Simulation summary

RbNaCeF6 (space group P-31c, no. 163); HSE06 hybrid DFT; calculated E_gap 5.52 eV
InB3O6 (space group Ibam); r2SCAN meta-GGA; calculated E_gap 3.07 eV
Na3CrSiO4(CO3) (space group P2_1/m, no. 11); r²SCAN+U; calculated E_gap 3.40 eV
Ca3La2Pd4 (space group P21/c); r2SCAN meta-GGA; calculated E_gap 0.00 eV
V6SiC4 (space group Cmcm, no. 63); r2SCAN meta-GGA; calculated E_gap 0.00 eV
Y2Cu2Al3 (space group C2/m, no. 12); r2SCAN meta-GGA; calculated E_gap 0.00 eV
KCaBrCl4 (space group Pna2_1, no. 33); HSEsol; calculated E_gap 3.56 eV
potassium cyanide (space group R3m, no. 160), at 5 GPa; r2SCAN meta-GGA; calculated E_gap 5.07 eV